{"compound": "In4Sn4Bi3", "space_group": "P-1, #2", "method": "r2SCAN+rVV10", "nearest neighbours (In–In) [Å]": 2.98, "nearest neighbours (In–Sn) [Å]": 2.99, "nearest neighbours (In–Bi) [Å]": 3.12, "nearest neighbours (Sn–Bi) [Å]": 3.12}
{"compound": "Ba2BiPtO6", "space_group": "Fm-3m, #225", "method": "DFT (r2SCAN)", "nearest neighbours (Pt–O) [Å]": 2.02, "nearest neighbours (Bi–O) [Å]": 2.20, "nearest neighbours (Ba–O) [Å]": 2.98}